First-principles data

KBeGaCl₄ (P2₁/m, monoclinic)
functional: r2SCAN+rVV10
field gradient Vzz (K): -1.26 ×10²¹ V/m²
field gradient's asymmetry (K): 0.42
quadrupole coupling size (K): 1.84 MHz
highest NQR line (K): 0.948 MHz
field gradient Vzz (Be): 0.065 ×10²¹ V/m²
field gradient's asymmetry (Be): 0.85